Calculated properties

r2SCAN shifted to the HSE06 gap gives tetragonal CePaAsN2 (space group I4mm, #107) a calculated absorption onset relative to the band gap of 0.14 eV, an E_onset (direct absorption, α = 10/μm) of 1.03 eV, a direct contribution to the absorption coefficient at 589 nm of 45 per μm and a maximum theoretical PV efficiency for a 0.5-micrometer-thick absorber (direct absorption only) of 19.9 %. PBEsol+SOC predicts that Hf4PtCu (space group P4/mmm) has a DOS within ~0.2 eV of E_F of 0.599 states/eV per atom. r²SCAN gives tetragonal PbPd2O4 (space group I41/a, #88) a magnetic moment per atom of 0.0 μB per atom. r²SCAN predicts that V migration by the interstitial mechanism in GeO2 (space group P42/mnm) (rutile, charge +2, unpaired electrons: 3) has an energy barrier for migration along [0 0 1] of 1.36 eV and an upper bound for the barrier height of long-range 3-D migration of 1.70 eV. r²SCAN predicts that the (001) face of epsilon-AuSn2 (Sn-terminated, with Au beneath) has a direction-averaged surface stress (tensile positive) of 0.3 N/m. r2SCAN+rVV10 with HSE06 band edges gives a substitutional Al impurity at the Si site in orthorhombic SiS2 an unpaired electron number in the q = 0 state of 1 and an unpaired electron number in the q = -1 state of 0.00. r²SCAN gives monoclinic Ca2InSbO6 (space group C2/m, #12) an In quadrupolar coupling magnitude of 50.7 MHz, a highest zero-field quadrupole resonance frequency of the In nuclei of 7.75 MHz, an EFG V_zz (Sb) of -1.10 ×10²¹ V/m², an asymmetry parameter of the electric field gradient at Sb of 0.72, a Sb quadrupolar coupling magnitude of 14.5 MHz and a highest zero-field quadrupole resonance frequency of the Sb nuclei of 4.02 MHz. r²SCAN predicts that orthorhombic La2ZnO4 (space group Pnma, #62) (calculated at 300 K) has a 50% quantile of the κ_L-weighted phonon frequency distribution for a 100 nm grain size of 55 cm-1 and a 90% quantile of the κ_L-weighted phonon frequency distribution for a 100 nm grain size of 162 cm-1. HSE06 gives a substitutional In impurity at the Zn site paired with a substitutional Al impurity at the Zn site in ZnO a pairing energy for (Al_Zn-In_Zn)^+2 formed from Al_Zn^+1 + In_Zn^+1 (energy cost of separating the pair) of -0.48 eV. r²SCAN gives orthorhombic ZnTa2O5 (space group Amm2, #38) a magnetic moment per atom of 0.0 μB per atom. r²SCAN gives the (010) face of monoclinic Cu2ZnSiTe3S (space group Cm, #8) (Te-terminated, with Cu beneath, from the bulk band edges) a surface IP of 5.0 eV. r²SCAN predicts that tetragonal YTi2Pt2 (space group I4/mmm, #139) has an unscreened free-electron (Drude) plasma energy of 3.85 eV, a ħω of the lowest plasmon of 12.37 eV, an α_s (opaque sample) of 48 %, a visible light transmission (VLT) through a 10 nm film of 28 %, a hyperbolic window width of 0.00 eV and a mean imaginary dielectric constant ε₂ due to interband transitions at wavelengths of 800 to 2500 nm of 25. r²SCAN predicts that cubic Sc12Ni6Si (space group Im-3, #204) has a μ_0M of 0.022 T and a spin polarisation P(E_F) of -21 %. r²SCAN gives Nb6W5Mo (space group Immm) a stiffness matrix element C44 of 61.0 GPa, a stiffness matrix element C55 of 110 GPa and a stiffness matrix element C66 of 60.7 GPa. r²SCAN predicts that AgSbS (space group Pnma) (remark: doubtful) has a CBM effective mass of 0.08 m_0. dielectric-dependent PBE0 predicts that the Si–a-TmO1.09N0.27 interface (remark: a learned potential made the glass; this method failed its lab check; 4f levels left out) has a calculated forbidden gap width of the dielectric of 4.003 eV. CAM-B3LYP gives trigonal Ga5AlAs4Sb2 (space group P3m1, #156) an average volume per atom of 25 Å^3/atom. HSE06 gives rhombohedral LiRuBr6 (space group R-3, #148) (remark: not the ground state; without LO-TO splitting) a maximum zone-center phonon frequency (no LO-TO splitting) of 232 cm-1. r²SCAN predicts that La2Ir3PtSb4 (space group P-4m2) has a Pt 5d PDOS per atom integrated over occupied states of 9.1, a centre of gravity of the occupied Pt 5d states with respect to the Fermi energy of -3.58 eV, a Sb 5s PDOS per atom integrated over occupied states of 1.5, a centre of gravity of the occupied Sb 5s states with respect to the Fermi energy of -10.44 eV, a Sb 5p PDOS per atom integrated over occupied states of 3.3 and a centre of gravity of the occupied Sb 5p states with respect to the Fermi energy of -4.25 eV. r2SCAN+rVV10 gives monoclinic CsKCuAs (space group P21/m, #11) a K quadrupolar coupling magnitude of 0.693 MHz, a highest zero-field quadrupole resonance frequency of the K nuclei of 0.386 MHz, an EFG V_zz (Cu) of -9.81 ×10²¹ V/m², an asymmetry parameter of the electric field gradient at Cu of 0.04, a Cu quadrupolar coupling magnitude of 52.2 MHz and a highest zero-field quadrupole resonance frequency of the Cu nuclei of 26.1 MHz. r²SCAN predicts that tetragonal CuHg2BSe4 (space group I-4, #82) (calculated at 300 K) has a size of cubic forces relative to harmonic forces in per cent for classical thermal motion of 22, a four-phonon percentage of the total scattering rate of heat-carrying phonons of 29 and a wave-like tunneling share of κ_L in percent of 15. r²SCAN gives tetragonal Ba2Pd4AgSn3 (space group P-4m2, #115) a nearest-neighbour Pd–Sn distance of 2.68 Å, a nearest-neighbour Pd–Ag distance of 2.76 Å and a nearest-neighbour Ba–Ag distance of 3.56 Å. r2SCAN+U predicts that orthorhombic RaCuO2 (space group Cmcm, #63) has a formation energy relative to the convex hull of 0.0 meV atom⁻¹, a mass per unit volume of 7.55 g/cm^3 and a spin-orbit-corrected formation energy per atom of -1.801 eV atom⁻¹. PET-OMAD-S+D3(BJ) (machine-learned potential) predicts that tetragonal Ag2LiSbTe4 (space group I-42m, #121) has a formation enthalpy of 0.0 eV atom⁻¹. r2SCAN+rVV10 with HSE06 band edges gives Nb (100) (Im-3m) on CaO (100) (Fm-3m) (remark: this method failed a lab check: a barrier's change between two metals on one substrate) a Φ_Bn of 0.733 eV and a Φ_Bp of 4.58 eV. r2SCAN shifted to the HSE06 gap gives orthorhombic La3NbO4S3 (space group Pna21, #33) a refractive index for 589 nm light polarised parallel to the a-axis of 2.52, a RI at 589 nm (along b) of 2.47 and a n (E ∥ c, λ = 589 nm) of 2.50. r²SCAN predicts that trigonal Pd7CuAg4 (space group P-3m1, #164) has an ε_2^inter(3 eV) of 9.6 and an ε_2^inter(5 eV) of 4.9. r²SCAN gives cubic NbC (space group Fm-3m, #225) (fixed HfC cell) a bulk elastic modulus of 214 GPa. Measurements on unstrained NbC (Fm-3m) find a bulk modulus of 296 GPa. PBEsol+DMFT predicts that triclinic NiTeBr (space group P-1, #2) has a max. long-lived d moment (PM state) of 0.191 μB, a largest instantaneous d-shell magnetic moment of 1.015 μB and a mass enhancement factor of 1.352. r2SCANh gives Zn2I5Cl (space group C2/c) a calculated band gap E_g of 2.8 eV. HSE06 gives monoclinic ordered HfSe1.5S1.5 (space group Pm, #6) a calculated min. direct gap of 1.37 eV. r²SCAN predicts that tetragonal Pt12In3Ge (space group P4/mmm, #123) has a mean atoms-in-molecules (AIM) basin volume for Pt of 17.1 Å^3, a mean atoms-in-molecules (AIM) basin volume for In of 12.7 Å^3 and a mean atoms-in-molecules (AIM) basin volume for Ge of 11.9 Å^3.